Calculated properties

Y4Pt3Si (No. 25) was studied in r2SCAN, where its unscreened Drude plasma frequency ħω_p equals 3.44 eV, its minimum unscreened plasma energy over polarizations equals 1.89 eV, its ħω of the lowest plasmon equals 13.63 eV, its solar absorptance of an opaque sample equals 45 %, its VLT (10 nm film) equals 29 % and its energy width ΔE of the hyperbolic window equals 0.00 eV.

Ca2Au4SnGe3 (No. 115) was studied in r2SCAN, where its unscreened Drude plasma frequency ħω_p equals 5.17 eV, its ħω of the lowest plasmon equals 13.11 eV, its −ε′/ε″ (633 nm) equals 0.23, its solar absorptance of an opaque sample equals 38 %, its VLT (10 nm film) equals 37 % and its energy width ΔE of the hyperbolic window equals 0.00 eV.

Within r²SCAN+rVV10, Y8P3Te3Se (No. 166) is found to have an unscreened Drude plasma frequency ħω_p of 2.30 eV, a minimum unscreened plasma energy over polarizations of 1.55 eV, a ħω of the lowest plasmon of 16.09 eV, a solar absorptance of an opaque sample of 58 %, a VLT (10 nm film) of 55 % and an energy width ΔE of the hyperbolic window of 0.00 eV.

Within r2SCAN, Rh2Ir3 (No. 139) is found to have an unscreened Drude plasma frequency ħω_p of 9.40 eV, a minimum unscreened plasma energy over polarizations of 8.82 eV, a −ε′/ε″ (633 nm) of 0.72, a solar absorptance of an opaque sample of 19 %, a VLT (10 nm film) of 8 % and an energy width ΔE of the hyperbolic window of 0.00 eV.